Calculations on Ba2 Hf1 S5 Zn1 (Cmc21, #36) (300 K) with r2SCAN+rVV10 yield a cubic-to-harmonic force ratio in percent at classical thermal displacements of 20, a four-phonon scattering as a percentage of all scattering of heat-carrying phonons of 10 and a percentage of lattice thermal conductivity from wave-like tunnelling of 9.

Calculations on As4 Ba3 P2 Sr3 (P-62m, #189) (300 K) with r2SCAN+rVV10 yield a cubic-to-harmonic force ratio in percent at classical thermal displacements of 21, a four-phonon scattering as a percentage of all scattering of heat-carrying phonons of 6 and a percentage of lattice thermal conductivity from wave-like tunnelling of 5.

With r2SCAN+U, we obtain for K2 Mn2 O15 Si4 Zn4 (Imm2, #44) (300 K) a cubic-to-harmonic force ratio in percent at classical thermal displacements of 16, a four-phonon scattering as a percentage of all scattering of heat-carrying phonons of 27 and a percentage of lattice thermal conductivity from wave-like tunnelling of 39.

With r2SCAN meta-GGA, we obtain for K2 O12 Sr1 V4 (P4/nbm, #125) (300 K) a cubic-to-harmonic force ratio in percent at classical thermal displacements of 15.